SG4 run on CdHg5S2Te4 (P3m1, no. 156) finished: volume of the conventional unit cell (12 atoms) = 376.0 Å³, volume per atom = 31.33 Å³
DFT (r2SCAN) run on LaRuGa4 (Cmcm) finished: cell volume V = 459.4 Å³, number of formula units Z = 4, volume per atom = 19.14 Å³
DFT (r2SCAN) run on TaCrGe (P-62m, no. 189) finished: unit cell volume = 137.0 Å³, number of atoms in the cell = 9
MACE-MPA-0 (machine-learned potential) run on MgPtO3 (R3c) finished: volume of the conventional unit cell (hexagonal axes) = 324.7 Å³, number of atoms in the cell = 30
DFT-PBEsol run on PtNiSi2 (Pmc21, no. 26) finished: cell volume (Z = 2) = 106.6 Å³
HSE06+D3(BJ) run on Hf3SnS7Se (P3m1, no. 156) finished: cell volume = 257.1 Å³, number of formula units Z = 1
DFT-PBEsol run on InGa6As5Bi2 (Imm2, no. 44) finished: unit cell volume = 724.2 Å³, number of atoms in the cell = 28, volume per atom = 25.87 Å³
DFT (r2SCAN) run on HfTi3N4 (Pm-3m, no. 221) finished: conventional cell volume = 80.88 Å³, number of formula units Z = 1
DFT-PBEsol run on PbTiO3 (Amm2) finished: cell volume V = 123.5 Å³, number of atoms in the cell = 10
r2SCAN+U run on LaFeTeO6 (P-31c, no. 163) finished: unit cell volume (Z = 2) = 245.2 Å³
r2SCAN+rVV10 run on Ge4AsTe5 (Imm2, no. 44) finished: unit cell volume = 1065 Å³, number of formula units Z = 4
WC run on Pd2NiIn (P4/mmm, no. 123) finished: unit cell volume = 59.63 Å³, number of atoms in the cell = 4